DFT results

## cubic RbCo2O6 in Fd-3m, no. 227
DFT-r2SCAN results
unit cell volume: 863.3 Å³
number of formula units Z: 8

## orthorhombic BaSnHf2O6 in Pmm2, no. 25
DFT-PBEsol results
unit cell volume: 141.4 Å³
number of atoms in the cell: 10

## Ru2AlGe2 in I4/mmm
DFT-r2SCAN results
unit cell volume (Z = 2): 141.0 Å³
volume per atom: 14.10 Å³

## Zr2NiP2 in P63/mmc
SevenNet-0 (machine-learned potential) results
unit cell volume: 163.1 Å³
number of formula units Z: 2
volume per atom: 16.31 Å³

## orthorhombic Pt3Rh3Al2 in Pmmm, no. 47
MACE-MPA-0 (machine-learned potential) results
volume of the unit cell (Z = 1): 116.7 Å³
volume per atom: 14.58 Å³

## cubic Li2InBi in Fm-3m, no. 225
r2SCAN+rVV10 results
unit cell volume: 347.4 Å³
number of formula units Z: 4

## cubic ZnGa2 in Fm-3m, no. 225
WC results
conventional cell volume: 213.3 Å³
number of formula units Z: 4

## trigonal PtSn2S6 in P-31m, no. 162
HSE06+D3 results
unit cell volume: 186.5 Å³
number of atoms in the cell: 9

## trigonal LaAlTeO6 in P312, no. 149
DFT-r2SCAN results
unit-cell volume (Z = 1): 116.6 Å³

## orthorhombic Cd5S2Se2Te in Imm2, no. 44
DFT-r2SCAN results
cell volume V: 571.5 Å³
number of formula units Z: 2
volume per atom: 28.58 Å³

## monoclinic CsCoF3 in C2, no. 5
PBE+U results
cell volume V: 523.5 Å³
number of atoms in the cell: 30
volume per atom: 17.45 Å³

## hexagonal NbZrN2 in P-6m2, no. 187
WC results
unit cell volume: 44.46 Å³
number of atoms in the cell: 4
volume per atom: 11.12 Å³

## rhombohedral SrZr(BO3)2 in R-3, no. 148
r2SCAN+rVV10 results
unit cell volume (hexagonal axes, 30 atoms): 363.3 Å³

## cubic Mg8Au6Al in Pm-3m, no. 221
DFT-r2SCAN results
unit cell volume: 276.0 Å³
number of atoms in the cell: 15

## trigonal HgB2C8N8 in P-3m1, no. 164
HSE06+D3(BJ) results
unit cell volume: 312.8 Å³
number of atoms in the cell: 19
volume per atom: 16.46 Å³

## α-quartz SiO2
DFT-PBEsol results
unit cell volume (Z = 3): 116.1 Å³
volume per atom: 12.90 Å³

## stannite Cu2HgSnSe4 in I-42m, no. 121
DFT-PBEsol results
volume of the unit cell: 388.2 Å³
number of atoms in the cell: 16
volume per atom: 24.26 Å³

## Pt3Zn in P-6m2
DFT-PBEsol results
unit cell volume (Z = 1): 58.38 Å³

## cubic Li2IrGa in F-43m, no. 216
DFT-HSE06 results
conventional cell volume: 209.6 Å³
number of atoms in the cell: 16

## hawleyite (CdS)
DFT (LDA) results
unit-cell volume: 195.2 Å³
number of atoms in the cell: 8

## Rb3AlP2 in Ibam
r2SCAN+rVV10 results
unit-cell volume: 749.8 Å³
number of formula units Z: 4

## tetragonal PbAl2ZrO6 in I-42m, no. 121
DFT-r2SCAN results
volume of the unit cell: 206.9 Å³
number of atoms in the cell: 20
volume per atom: 10.35 Å³

## tetragonal Hf4RhAu in P4/mmm, no. 123
DFT-r2SCAN results
cell volume V (6 atoms): 116.9 Å³

## HfNi6Al in P4/mmm
DFT (LDA) results
volume of the unit cell: 90.35 Å³
number of formula units Z: 1

## trigonal GeSi5 in P3m1, no. 156
DFT-PBEsol results
unit cell volume (Z = 1): 122.6 Å³

## orthorhombic InAl2P2As in Imm2, no. 44
DFT (LDA) results
cell volume V: 266.9 Å³
number of formula units Z: 2

## hexagonal Ti3N in P6322, no. 182
DFT-r2SCAN results
cell volume: 110.7 Å³
number of formula units Z: 2

## trigonal Li2TeF6 in P31m, no. 157
DFT-r2SCAN results
unit cell volume: 102.3 Å³
number of atoms in the cell: 9

## orthorhombic InB3N2P2 in Pmm2, no. 25
PBEsol+D3(BJ) results
volume of the unit cell (Z = 1): 103.4 Å³

## triclinic Ra3TiTa2O9 in P-1, no. 2
r2SCAN+U results
volume of the conventional unit cell (Z = 1): 216.2 Å³

## orthorhombic MgGa2Te4 in Aem2, no. 39
DFT-PBEsol results
cell volume (28 atoms): 877.2 Å³

## trigonal Al3NP2 in P3m1, no. 156
DFT-PBEsol results
volume of the conventional unit cell (Z = 1): 101.0 Å³